[r²SCAN] La4SiO2 (Cmcm), (021) facet (remark: perhaps lowered by a distortion): surface energy = 0.7 J m⁻²
[r²SCAN] Sc2(CN2)3 (R-3c): ε(0) = 11
[HSE06, with r2SCAN's spin-orbit correction] PSe (P2_1/c): calculated photodiode band gap = 2.89 eV
[r²SCAN] SrAlCmO4 (I4mm): electric field gradient Vzz at Sr = -3.65 ×10²¹ V/m², asymmetry parameter of the electric field gradient at Sr = 0.00, Sr quadrupolar coupling constant CQ (absolute value) = 26.9 MHz, frequency of the uppermost Sr NQR line = 4.49 MHz, electric field gradient Vzz at Al = 1.44 ×10²¹ V/m², asymmetry parameter of the electric field gradient at Al = 0.00
[r²SCAN] BaMgZnS3 (Cmcm): minimum zinc–sulfur bond distance d_min = 2.29 Å, minimum magnesium–sulfur bond distance d_min = 2.63 Å, minimum barium–sulfur bond distance d_min = 3.19 Å
[r²SCAN] NiCu5Be7 (R3m), (0001) facet, NM calculation: surface energy = 2.0 J m⁻²
[SCAN] Al8N2P4SbAs (Amm2): calculated E_gap = 0.0 eV
[r²SCAN] Rh3Bi2As (Cmc2_1): ratio of absorption cross-section to particle volume for a small sphere suspended in water at wavelengths of 400 to 700 nm = 12 μm²/μm³, ratio of absorption cross-section to particle volume for a small sphere suspended in water at wavelengths of 700 to 1350 nm = 4.0 μm²/μm³
[r2SCAN+rVV10] amorphous S40Sb60 (remark: a learned potential made the glass): vibrational specific heat (harmonic, T = 100 K) = 0.202 J g⁻¹ K⁻¹, vibrational specific heat (harmonic, T = 150 K) = 0.240 J g⁻¹ K⁻¹, vibrational specific heat (harmonic, T = 200 K) = 0.259 J g⁻¹ K⁻¹, vibrational specific heat (harmonic, T = 250 K) = 0.269 J g⁻¹ K⁻¹, vibrational specific heat (harmonic, T = 300 K) = 0.275 J g⁻¹ K⁻¹, vibrational specific heat (harmonic, T = 400 K) = 0.281 J g⁻¹ K⁻¹
[HSE06] sapphire (alumina), vacancy–C defect pair (V_{O}–C_{Al}) (remark: C_Al–v_O(+3) may not be converged; C_Al–v_O can rearrange into a lower defect): metastable (+3/+2) CTL above the VBM = 3.55 eV, metastable (+3/+2) CTL below the CBM = 4.55 eV
[HSE06 + spin-orbit coupling] La3NbO7 (Cmcm), free holes: thermopower at 600 K for a doping level of 1e+18 cm⁻³ = 700 μV K⁻¹, thermopower at 600 K for a doping level of 1e+19 cm⁻³ = 502 μV K⁻¹, thermopower at 600 K for a doping level of 1e+20 cm⁻³ = 306 μV K⁻¹, thermopower at 600 K for a doping level of 1e+21 cm⁻³ = 128 μV K⁻¹
[r²SCAN] zinc-blende GeSi (F-43m): average on-site force constant of Ge = 202 N/m, average on-site force constant of Si = 207 N/m
[SG4] kotulskite (palladium monotelluride), Bi atom occupying a Te lattice site (Bi_{Te}), 1/16 substitution: density of states within about 0.4 eV of the Fermi energy = 0.476 states/eV per atom
[r2SCAN+rVV10 with HSE06 band edges] SnGeS3 (P2_1/c), Al atom occupying a Ge lattice site (Al_{Ge}) (remark: further charges may be stable): number of unpaired electrons in the 0 charge state = 1, number of unpaired electrons in the -1 charge state = 0.00
[r²SCAN] CoIn8 (P-62m): volume scaling exponent of the magnetic moment = 12.3, bulk modulus −V(∂P/∂V) = 48.5 GPa
[r2SCAN+rVV10 shifted to the HSE06 gap] Na2TlSbBr6 (R3): threshold energy for direct absorption of 1 per micrometer = 3.30 eV, calculated absorption onset energy minus bandgap = 0.07 eV, threshold energy for direct absorption of 10 per micrometer = 3.54 eV, coefficient of direct absorption for 589 nm light = 0.00 per μm, ideal solar conversion efficiency of a 0.5 micron thick PV cell without phonon-assisted absorption = 2.2 %
[r²SCAN] MoPt6Cu (P4/mmm): resistivity × MFP, worst axis = 27.1 ×10⁻¹⁶ Ω m²
[r²SCAN] HfAlSi (P3212): mass per unit volume = 7.499 g/cm^3, average nearest-neighbor distance = 2.718 Å, lattice parameter a = 5.095 Å, cell length c = 6.901 Å, Hf-site bond length averaged over the 12 nearest neighbours = 2.950 Å
[HSE06] γ-Si3N4 (Fd-3m), +3% biaxial strain in the (111) plane, other dimensions held: photon energy at which the absorption coefficient reaches 10 μm⁻¹ = 6.834 eV, reflectance R at λ = 589 nm = 13.63 %, index of refraction n for 589 nm light = 2.170, optical constant k at λ = 589 nm = 0.000, index of refraction n for 193 nm light = 2.622, optical constant k at λ = 193 nm = 0.077; vs experiment: unstrained Si3N4 (amorphous): refractive index 2.05 (298 K)
[HSE06] Cu2InAlTe4 (I-4), H interstitial (H_{i}): (+1/-1) CTL above the VBM = 0.53 eV, (+1/-1) CTL below the CBM = 1.02 eV
[HSE06 + spin-orbit coupling] SiAsTe3 (R-3): S (undoped, 600 K) = -378 μV K⁻¹, S (undoped, 900 K) = -166 μV K⁻¹
[r2SCAN+rVV10 with HSE06 band edges] zinc telluride (ZnTe) (P6_3mc), Zn-on-Te antisite (Zn_{Te}), 2b site at fractional coordinates 1/3, 2/3, 0.22, optimal growth conditions for forming this defect: charge-state -4 formation energy (EF at the VB maximum) = 11.32 eV
[r²SCAN] Pt2CdCu (P4mm), lattice fixed to that of Pt2AuCu: ab-plane ρ × λ = 7.343 10⁻¹⁶ Ω m², c-axis resistivity scaling figure of merit (ρ0λ) = 11.95 10⁻¹⁶ Ω m²
[r²SCAN] Rb2AgBrF8 (Immm): E_hull = 2 meV per atom, cohesive energy = 2.89 eV per atom, mass per unit volume = 4.25 g/cm^3
[r²SCAN] Y2Ag3Si (Fmmm): Y 4d orbital occupancy per atom = 2.1, occupied Y 4d band center relative to the Fermi level = -2.23 eV, Ag 4d orbital occupancy per atom = 9.7, occupied Ag 4d band center relative to the Fermi level = -5.23 eV, Si 3p orbital occupancy per atom = 3.4, occupied Si 3p band center relative to the Fermi level = -2.44 eV
[r2SCAN + spin-orbit coupling] Na2PdP2O7 (C2/c), free holes (remark: The holes are so heavy that they may hop rather than move in bands, which the calculation assumes): thermopower at 900 K for a doping level of 1e+18 cm⁻³ = 820 μV K⁻¹, thermopower at 900 K for a doping level of 1e+19 cm⁻³ = 622 μV K⁻¹, thermopower at 900 K for a doping level of 1e+20 cm⁻³ = 424 μV K⁻¹, thermopower at 900 K for a doping level of 1e+21 cm⁻³ = 222 μV K⁻¹
[r²SCAN] BaLaAu4 (P6/mmm): enthalpy of formation = -0.9 eV per atom
[r²SCAN] Nb3AlB8 (P6/mmm): ε1 at 633 nm = -4.0, imaginary relative permittivity (2nk) at 633 nm = 20
[r²SCAN] CoNi2Pt9 (P4/mmm): Co 3d PDOS at EF (states/eV/Co atom) = 0.68, Ni 3d PDOS at EF (states/eV/Ni atom) = 1.98, Pt 5d PDOS at EF (states/eV/Pt atom) = 0.99
[r2SCAN with HSE06 band edges] α-strontium cyanamide, La atom occupying a Sr lattice site (La_{Sr}): number of unpaired electrons in the +1 charge state = 0.00, number of unpaired electrons in the 0 charge state = 1, number of unpaired electrons in the -1 charge state = 0.00
[r²SCAN] SrAl2O(BO3)2 (R32): Al 3p orbital occupancy per atom = 0.7, band center ε_3p − E_VBM of occupied Al states = -3.32 eV, B 2p orbital occupancy per atom = 1.0, band center ε_2p − E_VBM of occupied B states = -4.51 eV, O 2p orbital occupancy per atom = 5.1, band center ε_2p − E_VBM of occupied O states = -2.59 eV
[r2SCAN+U] Sr2YCoO6 (I4/mmm): site-averaged Co spin moment (incl. induced contributions) = 2 μ_B